Calculated properties

monoclinic Bi2Ti2O7 (P21, monoclinic); r2SCAN+U; unit cell volume (44 atoms) 564.5 Å³
Cu3NbSeTe3 (R3m); PET-OMAD-S (machine-learned potential); unit cell volume (hexagonal axes) 587.3 Å³; number of atoms in the cell 24; volume per atom 24.47 Å³
monoclinic W2HfSnSe8 (C2/m, monoclinic); PBEsol; unit cell volume (24 atoms) 560.9 Å³; volume per atom 23.37 Å³
fluorite CaF2; PET-OMATPES (a learned potential that was trained on r2SCAN), at its own relaxed structure and not DFT's; unit cell volume (Z = 4) 161.9 Å³; volume per atom 13.49 Å³
monoclinic Hf2ZrTiO8 (Cm, monoclinic); PBEsol; unit cell volume (24 atoms) 318.6 Å³
KBiO2 (C2/c); r²SCAN; unit cell volume (16 atoms) 305.9 Å³; volume per atom 19.12 Å³
monoclinic RbBiCl3F (Cm, monoclinic); r²SCAN; unit cell volume (Z = 2) 366.9 Å³
monoclinic Sn2Sb2Te3Se2 (Cm, monoclinic); B3LYP; unit cell volume 645.8 Å³; number of atoms in the cell 18
orthorhombic VTcC (Pca21, orthorhombic); r²SCAN; unit cell volume (Z = 4) 133.8 Å³
monoclinic Ag2BiGaSe4 (C2/m, monoclinic); PBEsol; unit cell volume 346.0 Å³; number of atoms in the cell 16
orthorhombic Y6Ni2Pt (Immm, orthorhombic); r²SCAN; unit cell volume 862.6 Å³; number of atoms in the cell 36
triclinic Li2Ni4Si4O13 (P-1, triclinic); r2SCAN+U; unit cell volume 468.7 Å³; number of formula units Z 2; volume per atom 10.19 Å³
monoclinic Sc4Pd3Zn2 (C2/m, monoclinic); r²SCAN; unit cell volume (18 atoms) 321.3 Å³; volume per atom 17.85 Å³
Cd6Te5Se (P31m); r²SCAN; unit cell volume 409.6 Å³; number of atoms in the cell 12
orthorhombic GaIn3PAs3 (Amm2, orthorhombic); PBE; unit cell volume 437.2 Å³; number of formula units Z 2
trigonal Ba3CaIr2O9 (P-3m1, trigonal); r²SCAN; unit cell volume (Z = 1) 210.6 Å³
tetragonal HgCl (I4/mmm, tetragonal); PBEsol; unit cell volume 216.7 Å³; number of atoms in the cell 8; volume per atom 27.09 Å³
cubic GeAs2 (Pa-3, cubic); MS-PBEl; unit cell volume 250.9 Å³; number of formula units Z 4
orthorhombic MgSn7O8 (Amm2, orthorhombic); SevenNet-0+D3(BJ) (machine-learned potential); unit cell volume 549.3 Å³; number of atoms in the cell 32
tetragonal Sc2TiRh3 (P4/mmm, tetragonal); LDA; unit cell volume (6 atoms) 91.23 Å³
orthorhombic KC (Immm, orthorhombic); PBEsol; unit cell volume (8 atoms) 202.0 Å³
A15 V3Al; PBEsol; unit cell volume 107.3 Å³; number of atoms in the cell 8; volume per atom 13.42 Å³
tetragonal Ti2MnPt2CuMg2 (P-4m2, tetragonal); PBEsol; unit cell volume 115.2 Å³; number of atoms in the cell 8
tetragonal Au4In3Sb (I4/mmm, tetragonal); PBEsol; unit cell volume 357.8 Å³; number of atoms in the cell 16